crystal & symmetry & theory & result \\
\hline
TiP-type HfAs & - & DFT-PBEsol & volume of the conventional unit cell (Z = 4) 155.0 Å³ \\
TaNbN$_2$ & P3m1 & MACE-MPA-0 (machine-learned potential) & volume of the conventional unit cell 129.9 Å³; number of formula units Z 3; volume per atom 10.83 Å³ \\
PuZn2 & P6/mmm & DFT-PBEsol & volume of the conventional unit cell 52.92 Å³; number of atoms in the cell 3 \\
Co$_5$PtCu & I4mm & CHGNet 0.3.0 (machine-learned potential) & volume of the conventional unit cell 165.1 Å³; number of atoms in the cell 14 \\
Na$_2$Li$_2$NpO$_5$ & Cm & CHGNet 0.3.0 (machine-learned potential) & volume of the conventional unit cell (20 atoms) 245.1 Å³ \\
B1 barium sulfide & - & r2SCAN+D3(BJ) & volume of the conventional unit cell (8 atoms) 263.0 Å³; volume per atom 32.87 Å³ \\
CsAg$_2$I$_3$ & Immm & WC & volume of the conventional unit cell (Z = 2) 442.7 Å³ \\
Ga$_2$S$_2$ClI & Pmm2 & rev-vdW-DF2 & volume of the conventional unit cell 142.9 Å³; number of atoms in the cell 6; volume per atom 23.82 Å³ \\
In$_3$AlP$_4$ & Cm & DFT-PBE & volume of the conventional unit cell 396.9 Å³; number of formula units Z 2 \\
Sr$_2$MnOsO$_6$ & I4/m & r2SCAN+rVV10 & volume of the conventional unit cell 239.6 Å³; number of formula units Z 2 \\
Ba$_4$Sr$_3$Y$_5$Al$_3$SiO$_{18}$N$_2$ & Pm & DFT (r2SCAN) & volume of the conventional unit cell 1002 Å³; number of atoms in the cell 72; volume per atom 13.91 Å³ \\
ordered In$_{0.25}$Ga$_{0.75}$Sb & P3m1 & PBEsol+D3(BJ) & volume of the conventional unit cell (8 atoms) 231.4 Å³; volume per atom 28.92 Å³ \\
Fe$_2$CoNi & Fm-3m & EAM (force field) & volume of the conventional unit cell (Z = 4) 183.2 Å³; volume per atom 11.45 Å³ \\
HgZn$_4$Te$_5$ & I-4m2 & Stillinger-Weber (force field) & volume of the conventional unit cell 587.7 Å³; number of formula units Z 2 \\
CaCuNiP$_2$ & I-4m2 & HSE12s+SOC & volume of the conventional unit cell 146.8 Å³; number of formula units Z 2 \\
CaPd$_3$B & Pm-3m & DFT (r2SCAN) & volume of the conventional unit cell (5 atoms) 78.26 Å³; volume per atom 15.65 Å³ \\
indium arsenide (InAs) & - & RPBE+D3 & volume of the conventional unit cell (8 atoms) 234.7 Å³ \\
BN & P-6m2 & rev-vdW-DF2 & volume of the conventional unit cell 35.35 Å³; number of formula units Z 2 \\
NiCo$_6$Ag & P4/mmm & EAM (force field) & volume of the conventional unit cell 95.92 Å³; number of formula units Z 1 \\
RbScTe2 & R-3m & DFT (r2SCAN) & volume of the conventional unit cell (hexagonal axes, Z = 3) 411.7 Å³; volume per atom 34.31 Å³ \\
magnesium boron nitride (Mg$_3$BN$_3$) & P4/mmm & DFT (r2SCAN) & volume of the conventional unit cell 74.34 Å³; number of atoms in the cell 7; volume per atom 10.62 Å³ \\
Ta2W2Ir & I4/mmm & DFT (r2SCAN) & volume of the conventional unit cell 163.9 Å³; number of formula units Z 2 \\
NaAg$_2$PdCl$_8$ & P2/m & DFT (r2SCAN) & volume of the conventional unit cell (12 atoms) 282.8 Å³ \\
Ta$_2$NbN$_3$ & R32 & DFT (LDA) & volume of the conventional unit cell (hexagonal axes) 189.1 Å³; number of formula units Z 3 \\
CsTaSe$_3$ & P6$_3$/mmc & DFT (r2SCAN) & volume of the conventional unit cell 310.8 Å³; number of atoms in the cell 10; volume per atom 31.08 Å³ \\
pyrochlore lutetium pyrogermanate & - & DFT (r2SCAN) & volume of the conventional unit cell (Z = 8) 945.1 Å³ \\
CsScTeS & Pnma & DFT (r2SCAN) & volume of the conventional unit cell (Z = 4) 505.6 Å³; volume per atom 31.60 Å³ \\
Sr2Zn3As2O2 & I4/mmm & DFT-PBEsol & volume of the conventional unit cell 309.6 Å³; number of atoms in the cell 18 \\
ThTe$_2$Br$_2$ & C2/m & HSE06+D3 & volume of the conventional unit cell 662.0 Å³; number of atoms in the cell 20; volume per atom 33.10 Å³ \\
HfTiBS & P6$_3$mc & hybrid DFT (HSE06) & volume of the conventional unit cell 115.6 Å³; number of formula units Z 2 \\
SrCd$_2$InSn & Fmm2 & DFT (r2SCAN) & volume of the conventional unit cell 554.3 Å³; number of atoms in the cell 20; volume per atom 27.71 Å³ \\
Cs2BeMn2S4 & P42/nnm & r2SCAN+rVV10 & volume of the conventional unit cell 450.4 Å³; number of atoms in the cell 18; volume per atom 25.02 Å³ \\